Computed values

Within DFT-r2SCAN, the potassium magnesium plutonium sulfide K2MgPuS4 in P2/m, no. 10 is found to have a field gradient Vzz (Mg) of 0.28 ×10²¹ V/m², a field gradient's asymmetry (Mg) of 0.36, a quadrupole coupling size (Mg) of 1.34 MHz and a highest NQR line (Mg) of 0.392 MHz.
S1 Se2 Y2 in Immm, no. 71 (-1.5% biaxial strain in the (100) plane) was studied in DFT-r2SCAN, where its volume equals 27 Å³ per atom.
the tantalum copper germanide TaCuGe2 in P4/nmm, no. 129 was studied in DFT-r2SCAN, where its states at the Fermi level per eV per atom of its element (Ta 5d) equals 0.56, its states at the Fermi level per eV per atom of its element (Cu 3d) equals 0.049, its states at the Fermi level per eV per atom of its element (Ge 4s) equals 0.030 and its states at the Fermi level per eV per atom of its element (Ge 4p) equals 0.11.
Within DFT-PBEsol, Rh4Ni in I4/m is found to have a density of states within about 0.4 eV of the Fermi level of 1.494 states/eV per atom.
Within DFT-r2SCAN, intermetallic La6ScZn5 in Cmmm, no. 65 is found to have an energy of formation of -0.2 eV per atom.
Ir2 La1 Mg3 Pd1 Y2 in Amm2, no. 38 was studied in DFT-r2SCAN, where its plasma frequency equals 2.92 eV, its rms Fermi velocity equals 3.53 ×10⁵ m/s, its resistivity times mean free path equals 22.0 ×10⁻¹⁶ Ω m², its lowest plasma frequency equals 2.53 eV, its highest plasma frequency equals 3.49 eV and its resistivity times mean free path along best axis equals 14.9 ×10⁻¹⁶ Ω m².
the magnesium zinc telluride MgZnTe2 in I-42d, no. 122 (+1% biaxial strain in the (110) plane, other dimensions held) was studied in DFT-r2SCAN, where its theoretical smallest direct gap equals 2.294 eV.
Ba1 O7 P2 Sr1 in Pnma, no. 62 was studied in DFT-r2SCAN, where its volume equals 16 Å³ per atom.
intermetallic Ni6RhCo in P4/mmm, no. 123 was studied in PBEsol+DMFT, where its largest lasting moment of a d shell in the paramagnet equals 1.421 μB, its largest instantaneous moment of a d shell equals 1.800 μB and its mass enhancement of the quasiparticles equals 2.502.
Within r²SCAN + spin-orbit coupling, Cu2 La2 O2 S1 Se1 in P4mm, no. 99 is found to have a undoped conductivity over relaxation time (a, 900 K) of 0.00011 ×10¹⁸ per Ω m s and a undoped conductivity over relaxation time (c, 900 K) of 8.7e-06 ×10¹⁸ per Ω m s.
the yttrium scandium silicide YScSi2 in Amm2, no. 38 was studied in DFT-r2SCAN, where its states at the Fermi level equals 0.50 per eV per atom.
a (100)-oriented intermetallic Hf2Cu2Ga surface in P4/mbm, no. 127 (13.0 Å film) was studied in DFT-PBEsol, where its work function equals 3.7 eV.
Li2CuNiO4 in C2/c was studied in r²SCAN+U, where its net moment equals 0.0 μB per atom.
intermetallic CaScAu2 in P4/mmm, no. 123 was studied in DFT-r2SCAN, where its unscreened plasma energy of free electrons equals 6.10 eV, its least unscreened plasma energy over polarisations equals 5.78 eV, its lowest plasmon equals 2.03 eV, its width of clear window above plasmon equals 0.00 eV, its plasmonic quality −ε1/ε2 at 633 nm equals 0.60 and its sunlight absorbed by an opaque piece equals 37 %.
Within HSE06 + spin-orbit coupling, holes in the valence band of LaScO3 (lanthanum scandium oxide) in R-3c, no. 167 is found to have a highest power factor over relaxation time (600 K) of 37 ×10¹⁰ W/(m K² s) and a highest power factor over relaxation time (900 K) of 53 ×10¹⁰ W/(m K² s).
Within revTPSS, FeNi3B2 in Fmm2 is found to have a net moment of 0.0 μB per atom.
intermetallic Sr3Ir7Ga2 in R-3m, no. 166 was studied in DFT-r2SCAN, where its resistivity times mean free path along worst axis equals 62.7 ×10⁻¹⁶ Ω m².
the rubidium gadolinium scandium oxide Rb3GdSc2O6 in C2/m, no. 12 was studied in DFT-HSE06, where its theoretical band gap equals 4.7 eV.
Within GW (G₀W₀@r²SCAN), the copper gold sulfide Cu3AuS2 in R32, no. 155 (+4.5% uniaxial strain along [0001]) (remark: doubtful: the step to a band edge, which was taken from another method's bands, may not hold here) is found to have a theoretical band gap of 1.6 eV.
Within r²SCAN+rVV10, the strontium lanthanum gold selenide SrLaAuSe3 in Cmcm, no. 63 is found to have a distance to the next valence band of 0.00 eV.
P2 S6 Zr1 in P4_2/m, no. 84 was studied in r²SCAN shifted to the HSE06 gap, where its theoretical onset above band gap equals 0.35 eV, its onset of direct absorption at 10 per μm equals 2.98 eV, its direct absorption at 589 nm equals 0.00 per μm and its efficiency of an ideal solar cell 0.5 μm thick by direct absorption equals 5.5 %.
Cu1 Mn1 Pt2 Sn2 Ti2 in P-4m2, no. 115 was studied in DFT-PBEsol, where its elastic constant C13 equals 127.8 GPa, its elastic constant C33 equals 170.4 GPa, its elastic constant C44 equals 58.19 GPa, its largest spin moment on one atom equals 2.261 μB, its Poisson's ratio (Hill average) equals 0.353 and its longitudinal speed of sound in a polycrystal equals 4.304 km/s.
Within r²SCAN+rVV10, intermetallic CsAu5Ga8 in P4/mmm, no. 123 is found to have a theoretical band gap of 0.0 eV.
Within r²SCAN+rVV10, GaH2(BH4) (gallaborane) in C2/c, no. 15 is found to have an elastic constant (C44) of 4.6 GPa, an elastic constant (C55) of 8.2 GPa, an elastic constant (C66) of 5.9 GPa, an elastic constant (C15) of 5.2 GPa, an elastic constant (C25) of 1.8 GPa and an elastic constant (C35) of 5.4 GPa.
Within DFT-r2SCAN, C1 Si2 Sr2 Tc2 in C2/m, no. 12 is found to have a permittivity at 633 nm (ε1) of 4.6 and a permittivity at 633 nm (ε2) of 15.
Within r²SCAN+rVV10, DyH2(110) (Fm-3m) deposited on InGaSb2(112) (P-4m2) [zincblende (110)] is found to have a shortest distance across of 2.88 Å and an interface dipole of -2.33 eV.
Within r²SCAN with HSE06 band edges, a sodium antisite on the tin site in NASICON-type NaSn2(PO4)3 in R-3c, no. 167 is found to have a zero phonon line (electron capture at charge -2) of 2.03 eV, a relaxation energy (electron capture at charge -2) of 1.51 eV, a mean phonon energy (electron capture at charge -2) of 91 meV, a lower bound on the Huang Rhys factor (electron capture at charge -2) of 16.6 and a classical barrier to nonradiative capture (electron capture at charge -2) of 0.04 eV.
Within DFT-r2SCAN, the manganese iron nitride Mn3FeN3 in P6_3/mmc, no. 194 is found to have an electrons per atom (filled shells, Mn 3d) of 5.3, a band centre from the Fermi level (filled shells, Mn 3d) of -3.51 eV, an electrons per atom (filled shells, Fe 3d) of 6.3, a band centre from the Fermi level (filled shells, Fe 3d) of -3.46 eV, an electrons per atom (filled shells, N 2p) of 4.4 and a band centre from the Fermi level (filled shells, N 2p) of -5.34 eV.
Within DFT-r2SCAN, intermetallic Pt2AgIn in Cmmm, no. 65 is found to have an electrons per atom (filled shells, Pt 5d) of 9.1, a band centre from the Fermi level (filled shells, Pt 5d) of -2.96 eV, an electrons per atom (filled shells, Ag 4d) of 9.8, a band centre from the Fermi level (filled shells, Ag 4d) of -4.57 eV, an electrons per atom (filled shells, In 5s) of 1.1 and a band centre from the Fermi level (filled shells, In 5s) of -6.75 eV.
Within r²SCAN+U, Cl2 Cu2 O4 Sr3 in I4/mmm, no. 139 is found to have a nearest neighbours (Cu–O) of 1.97 Å, a nearest neighbours (Sr–O) of 2.59 Å and a nearest neighbours (Cu–Cl) of 2.88 Å.
alpha-Zn3P2 in P42/nmc was studied in DFT-r2SCAN, where its bulk modulus equals 74 GPa.
Within DFT (LDA), TiHfTaSe6 in P3m1 (remark: doubtful: it includes the strain energy of another functional's geometry) is found to have an energy of formation of -1.1 eV per atom.